According to PW91, tetragonal TiH2 (remark: doubtful: it includes the strain energy of another functional's geometry) has an energy relative to the fluorite structure of -2.24 meV/atom.